Formula	Space group	System	Functional	Remark	Result
NaLi2IrCl6	R3	-	HSE06 hybrid DFT	-	computed least direct gap 3.68 eV; computed band gap with spin-orbit coupling 3.56 eV; computed least direct gap with spin-orbit coupling 3.56 eV
BaSrZr$_{2}$O$_{6}$	Imm2	-2% uniaxial strain along [100]	DFT (PBEsol)	doubtful	hole mass (harmonic mean over directions) 2.402 m_e